When BCGa$_2$Sc$_6$ in Fm$\bar{3}$m is calculated with PBEsol, the unit cell volume is 728.8 Å³ and the number of atoms in the cell is 40. When NiPt2B in Pnma is calculated with r2SCAN, the unit cell volume is 191.2 Å³ and the number of formula units Z is 4. We ran vdW-DF2 on BGO (bismuth orthogermanate) and found that its volume of the unit cell is 1281 Å³ and its number of atoms in the cell is 76. When ordered InP$_{0.75}$Sb$_{0.25}$ in Pmm2 is calculated with HSE06, the volume of the unit cell (8 atoms) is 222.3 Å³. We ran r2SCAN on Pb2SnTiO6 in P4/mmm and found that its volume of the conventional unit cell (10 atoms) is 129.3 Å³. We ran r2SCAN+rVV10 on Ge2Se3 in R-3m and found that its volume of the unit cell (hexagonal axes) is 332.1 Å³ and its number of atoms in the cell is 15. When AlMg$_2$ in C2/c is calculated with OFR2, the unit-cell volume (12 atoms) is 236.5 Å³ and the volume per atom is 19.71 Å³. We ran PET-MAD-S 1.6+D3(BJ) (machine-learned potential) on PoS$_2$ in P$\bar{1}$ and found that its volume of the conventional unit cell is 80.55 Å³, its number of formula units Z is 1 and its volume per atom is 26.85 Å³. We ran r2SCAN on C$_2$Mo$_3$ in C2/m and found that its unit cell volume (20 atoms) is 231.5 Å³. We ran PBE on 1H-AlCaSi and found that its unit cell volume (3 atoms) is 67.36 Å³ and its volume per atom is 22.45 Å³. We ran r2SCAN on Ti2Mn3PdCd2 in Fmmm (remark: doubtful) and found that its unit cell volume (32 atoms) is 532.1 Å³ and its volume per atom is 16.63 Å³. When B$_2$O$_6$Pb$_2$Sr in P$\bar{3}$ is calculated with r2SCAN+rVV10, the unit cell volume is 185.8 Å³, the number of formula units Z is 1 and the volume per atom is 16.89 Å³.